La<sub>3</sub>Ag<sub>3</sub>Ga<sub>8</sub> in Immm, orthorhombic | r²SCAN | second-order elastic constant C<sub>11</sub> 141 GPa | second-order elastic constant C<sub>12</sub> 66.2 GPa | second-order elastic constant C<sub>13</sub> 50.0 GPa | second-order elastic constant C<sub>22</sub> 115 GPa | second-order elastic constant C<sub>23</sub> 47.4 GPa | second-order elastic constant C<sub>33</sub> 119 GPa
Ta2Cr3Ge in P63/mmc | r²SCAN | second-order elastic constant C<sub>11</sub> 436 GPa | second-order elastic constant C<sub>12</sub> 157 GPa | second-order elastic constant C<sub>13</sub> 142 GPa | second-order elastic constant C<sub>33</sub> 459 GPa | second-order elastic constant C<sub>44</sub> 125 GPa
Th<sub>7</sub>Ni<sub>3</sub> in P6<sub>3</sub>mc, hexagonal | r²SCAN | second-order elastic constant C<sub>11</sub> 112 GPa | second-order elastic constant C<sub>12</sub> 59.7 GPa | second-order elastic constant C<sub>13</sub> 51.9 GPa | second-order elastic constant C<sub>33</sub> 120 GPa | second-order elastic constant C<sub>44</sub> 28.2 GPa
PrNiIn in P-62m, hexagonal | r²SCAN | second-order elastic constant C<sub>11</sub> 111 GPa | second-order elastic constant C<sub>12</sub> 58.1 GPa | second-order elastic constant C<sub>13</sub> 75.8 GPa | second-order elastic constant C<sub>33</sub> 94.4 GPa | second-order elastic constant C<sub>44</sub> 43.7 GPa
iron tetrafluoride in P2<sub>1</sub>/c, monoclinic | r2SCAN+U+rVV10 | second-order elastic constant C<sub>46</sub> -18.2 GPa
Ba<sub>2</sub>Sr<sub>6</sub>MnTi<sub>7</sub>O<sub>24</sub> in Cmm2, orthorhombic | r2SCAN+U | second-order elastic constant C<sub>44</sub> 121 GPa | second-order elastic constant C<sub>55</sub> 121 GPa | second-order elastic constant C<sub>66</sub> 111 GPa
C<sub>6</sub>H<sub>6</sub>ClN<sub>5</sub> in P2<sub>1</sub>, monoclinic | r2SCAN+rVV10 | second-order elastic constant C<sub>11</sub> 24.3 GPa | second-order elastic constant C<sub>12</sub> 18.7 GPa | second-order elastic constant C<sub>13</sub> 19.6 GPa | second-order elastic constant C<sub>22</sub> 32.3 GPa | second-order elastic constant C<sub>23</sub> 11.8 GPa | second-order elastic constant C<sub>33</sub> 23.0 GPa
Ca<sub>5</sub>CdO<sub>6</sub> in C2/m, monoclinic | r²SCAN | second-order elastic constant C<sub>44</sub> 74.7 GPa | second-order elastic constant C<sub>55</sub> 75.2 GPa | second-order elastic constant C<sub>66</sub> 74.5 GPa | second-order elastic constant C<sub>15</sub> -0.1 GPa | second-order elastic constant C<sub>25</sub> 0.4 GPa | second-order elastic constant C<sub>35</sub> 0.3 GPa